Simulation summary

Within DD-r2SCANH with spin-orbit coupling, cubic ordered Mg0.125Cd0.875Te (F-43m, #216) is found to have a calculated VBM–CBM gap of 1.83 eV.
A chemically disordered alloy of GdV0.875Al0.125O3 (Pnma, #62) was studied in DFT-HSE06, where its calculated VBM–CBM gap equals 2.32 eV.